At the r²SCAN+SOC level, rhombohedral BiI$_3$ shows an intrinsic Seebeck coefficient at 900 K of -477 uV/K.
According to r²SCAN+SOC, rhombohedral InCdSbS (space group R3m) (remark: The undoped crystal's own electrons and holes change the coefficient by 10 μV/K or more up to 10¹⁹ per cm³ at 300 K, up to 10¹⁹ at 600 K and up to 10²⁰ at 900 K, and the second set's often at heavier doping and lower temperature too. Those values hang on the gap, and on giving electrons and holes the same relaxation time. r2SCAN usually makes a gap too narrow. HSE06 gives these bands a gap of 0.04 eV) has an a-axis Seebeck coefficient α$_a$ (undoped, T = 300 K) of 79 uV/K, an a-axis Seebeck coefficient α$_a$ (undoped, T = 600 K) of 65 uV/K, an a-axis Seebeck coefficient α$_a$ (undoped, T = 900 K) of 51 uV/K, an undoped thermopower at 300 K with ∇T along c of -95 uV/K, an undoped thermopower at 600 K with ∇T along c of -143 uV/K and an undoped thermopower at 900 K with ∇T along c of -158 uV/K.
According to r²SCAN+SOC, monoclinic TiHf$_2$Mg$_3$N$_6$ (space group C2/m) (remark: The undoped crystal's own electrons and holes change the coefficient by 10 μV/K or more up to 10¹⁸ per cm³ at 900 K, and the second set's often at heavier doping and lower temperature too. Those values hang on the gap, and on giving electrons and holes the same relaxation time. r2SCAN usually makes a gap too narrow. HSE06 gives these bands a gap of 1.73 eV) has an intrinsic Seebeck coefficient at 600 K of -244 uV/K and an intrinsic Seebeck coefficient at 900 K of -174 uV/K.
According to r²SCAN+SOC, orthorhombic ZrHf$_2$N$_4$ (space group Cmcm) (remark: The undoped crystal's own electrons and holes change the coefficient by 10 μV/K or more up to 10¹⁸ per cm³ at 300 K, up to 10¹⁹ at 600 K and up to 10²⁰ at 900 K, and the second set's often at heavier doping and lower temperature too. Those values, of which some even have their sign reversed, hang on the gap, and on giving electrons and holes the same relaxation time. r2SCAN usually makes a gap too narrow. HSE06 gives these bands a gap of 0.72 eV) has an intrinsic Seebeck coefficient at 300 K of -173 uV/K, an intrinsic Seebeck coefficient at 600 K of -83 uV/K and an intrinsic Seebeck coefficient at 900 K of -55 uV/K.